DFT results

[DFT-r2SCAN] Np2SrF12 (I4/mcm): heat capacity at constant volume (50 K) = 87 J/(mol K), heat capacity at constant volume (100 K) = 186 J/(mol K), heat capacity at constant volume (200 K) = 284 J/(mol K), heat capacity at constant volume (298 K) = 324 J/(mol K), heat capacity at constant volume (600 K) = 360 J/(mol K), heat capacity at constant volume (1000 K) = 369 J/(mol K)